{"formula": "monoclinic magnesium metavanadate (MgV2O6)", "sg": "C2/m", "case": "at a pressure of 16 GPa", "xc": "PET-MAD-S 1.6 (machine-learned potential)", "directionally averaged lattice thermal conductivity κL at room temperature [W/(m K)]": 8.728, "orientation-averaged phonon thermal conductivity at room temperature for isotopically pure material [W/(m K)]": 8.758}
{"formula": "wurtzite zinc monosulfide", "sg": "P63mc", "xc": "PET-OMAD-S (machine-learned potential)", "directionally averaged lattice thermal conductivity κL at room temperature [W/(m K)]": 40.98, "κ_lat ⊥ c at room temperature [W/(m K)]": 40.93, "κph ∥ c at room temperature [W/(m K)]": 41.05, "orientation-averaged phonon thermal conductivity at room temperature for isotopically pure material [W/(m K)]": 46.54, "experiment": "ZnS (F-43m): thermal conductivity 27 W/(m K) (m-ZnS grade); ZnS (phase not stated): thermal conductivity 27 W/(m K) (polycrystal, CVD, multispectral grade); ZnS (wurtzite, P63mc): thermal conductivity 27 W/(m K) (in the basal plane)"}
{"formula": "rhombohedral SnGeSeTe", "sg": "R3m", "case": "at a pressure of 0.5 GPa", "xc": "PET-OMat-S (machine-learned potential)", "directionally averaged lattice thermal conductivity κL at room temperature [W/(m K)]": 1.818, "κ_lat ⊥ c at room temperature [W/(m K)]": 2.034, "κph ∥ c at room temperature [W/(m K)]": 1.386, "orientation-averaged phonon thermal conductivity at room temperature for isotopically pure material [W/(m K)]": 1.840}